DFT results

We ran EV93 on Na2NiO2 [P-3m1] (remark: another spin order may be lower) and found that its total magnetic moment is 1.37 μB/formula unit.
When CsCl-type ZrCo is calculated with revTPSS, the total magnetic moment is 0.97 μB/formula unit.
When SrHfGeO5 [C2/c] is calculated with r2SCAN+rVV10, the total magnetic moment is 0.00 μB/formula unit.
When Cs8Pb7SnO12 [Pm] is calculated with HSE06 hybrid DFT, the total magnetic moment is 0.00 μB/formula unit.
We ran WC on Pd6CoAl2 [Fmmm] (remark: another spin order may be lower) and found that its total magnetic moment is 2.25 μB/formula unit.
When NiMn2Ti3(PO4)6 [R3] is calculated with r2SCAN+U, the total magnetic moment is 12.00 μB/formula unit.
We ran r2SCAN meta-GGA on CoCuAl [F-43m] (remark: another spin order may be lower) and found that its total magnetic moment is 1.25 μB/formula unit.
When Lu3Pd2Ga9 [Immm] is calculated with r2SCAN meta-GGA, the total magnetic moment is 0.00 μB/formula unit.